crystal  space group  functional  formation energy per atom [eV/atom]
trivanadium tetrasulfide (V$_3$S$_4$)  C2/m, #12  r2SCAN+rVV10  -1.3
V$_4$CH$_3$  R-3m, #166  r2SCAN  -0.3